Calculations on MnIrCoAl (P4222) with r2SCAN yield a unit cell volume (16 atoms) of 205.0 Å³.
Calculations on tetragonal PdRu7Si4 (I-42m) with r2SCAN yield a unit cell volume of 351.2 Å³ and a number of formula units Z of 2.
With r2SCAN, we obtain for cooperite (platinum(II) sulfide) a unit cell volume (4 atoms) of 74.68 Å³.
With r2SCAN, we obtain for Zr2TiNb (P4/mmm) a unit cell volume of 83.40 Å³, a number of atoms in the cell of 4 and a volume per atom of 20.85 Å³.
Calculations on orthorhombic BiGeTb (Cmcm) with PBEsol yield a volume of the conventional unit cell (Z = 4) of 296.9 Å³.
Calculations on rhombohedral KNaO6Sb2 (R3) with r2SCAN yield a unit cell volume (hexagonal axes) of 431.5 Å³, a number of atoms in the cell of 30 and a volume per atom of 14.38 Å³.
With HSE06, we obtain for tetragonal AgAsIn2Te2 (I-4m2) a conventional cell volume (Z = 2) of 385.7 Å³.
Calculations on monoclinic Ag2Ba2Te3 (C2/m) with r2SCAN+rVV10 yield a volume of the unit cell (Z = 2) of 476.3 Å³.
With r2SCAN, we obtain for tetragonal O5TaV (P4/n) a unit cell volume of 181.7 Å³, a number of atoms in the cell of 14 and a volume per atom of 12.98 Å³.
Calculations on orthorhombic AlGaTaTi (Pmmm) with r2SCAN yield a cell volume (4 atoms) of 63.79 Å³.
With MACE-MPA-0+D3(BJ) (machine-learned potential), we obtain for GeBr4 (I-42m) a cell volume V (10 atoms) of 357.3 Å³.
With HSE06, we obtain for tetragonal AgPtZr4 (P4/mmm) a unit cell volume of 124.2 Å³ and a number of atoms in the cell of 6.